## orthorhombic AgNbSe3 (space group Cmcm)
r2SCAN+rVV10 results
volume of the conventional unit cell (20 atoms): 421.0 Å³

## orthorhombic FeAgAl2 (space group Pmmn)
DFT (r2SCAN) results
unit cell volume: 335.8 Å³
number of formula units Z: 6

## tetragonal Ta4MoCr (space group P4/mmm)
DFT (r2SCAN) results
volume of the unit cell: 99.12 Å³
number of atoms in the cell: 6

## cubic BaSrHfSnO6 (space group F-43m)
DFT (PBEsol) results
unit cell volume: 553.9 Å³
number of formula units Z: 4
volume per atom: 13.85 Å³

## triclinic RbAg2ICl6 (space group P1)
r2SCAN+rVV10 results
cell volume: 280.7 Å³
number of formula units Z: 1

## B1 NaI
PET-OMAD-S (machine-learned potential) results
cell volume: 263.2 Å³
number of atoms in the cell: 8
volume per atom: 32.90 Å³

## tetragonal W3GeSi5 (space group P-4m2)
DFT (r2SCAN) results
cell volume V (Z = 4): 492.5 Å³

## hexagonal Sc3RuIr2Al3 (space group P-62m)
DFT (PBEsol) results
unit cell volume: 147.3 Å³
number of atoms in the cell: 9

## tetragonal FeS
r2SCAN+rVV10 results
unit cell volume (4 atoms): 73.48 Å³

## monoclinic Ni2GaAlS5 (space group C2/m)
r2SCAN+rVV10 results
unit cell volume: 599.4 Å³
number of formula units Z: 4
volume per atom: 16.65 Å³

## tetragonal BaAg2SnSe4 (space group I-42m)
PET-MAD-S 1.6 (machine-learned potential) results
unit-cell volume (16 atoms): 454.4 Å³

## cubic Ir7Co (space group Fm-3m)
SevenNet-l3i5 (machine-learned potential) results
unit-cell volume: 453.2 Å³
number of atoms in the cell: 32

## trigonal BaSrTe2O8 (space group P-3m1)
hybrid DFT (HSE06) results
cell volume: 248.1 Å³
number of formula units Z: 1

## monoclinic Tl2Ti4O9 (space group C2/m)
DFT (r2SCAN) results
unit cell volume: 840.0 Å³
number of formula units Z: 4

## monoclinic Pt2Ni5Ga2 (space group C2/m)
PET-OMat-S (machine-learned potential) results
conventional cell volume (Z = 2): 226.8 Å³
volume per atom: 12.60 Å³

## rhombohedral RhF3 (space group R-3c)
DFT (LDA) results
unit cell volume (hexagonal axes): 264.4 Å³
number of formula units Z: 6
volume per atom: 11.02 Å³